First-principles data

MnAlSi (Pnma) / r²SCAN + spin-orbit coupling (remark: The undoped crystal's own electrons and holes change the coefficient by 10 μV/K or more up to 10¹⁸ per cm³ at 600 K and up to 10¹⁹ at 900 K, and the second set's often at heavier doping and lower temperature too. Those values, of which some even have their sign reversed, hang on the gap, and on giving electrons and holes the same relaxation time) / σaa/τ at zero doping and T = 600 K 0.0064 ×10¹⁸ per Ω m s / σaa/τ at zero doping and T = 900 K 0.15 ×10¹⁸ per Ω m s / σbb/τ at zero doping and T = 600 K 0.0084 ×10¹⁸ per Ω m s / σbb/τ at zero doping and T = 900 K 0.20 ×10¹⁸ per Ω m s / σcc/τ at zero doping and T = 600 K 0.0044 ×10¹⁸ per Ω m s / σcc/τ at zero doping and T = 900 K 0.13 ×10¹⁸ per Ω m s
Y3GeTe2 (Immm), (103) surface / r²SCAN+rVV10 / γ_surf 0.8 J m-2
CaCu2P2 (I4/mmm, no. 139), (001) facet / r2SCAN / γ_surf 0.6 J m-2
manganese (Cmcm, no. 63), neutral hydrogen interstitial (H_i), 24-atom cell, from the pure elements / HSE06 (remark: doubtful: it includes the strain energy of another functional's geometry) / ΔEf -0.3 eV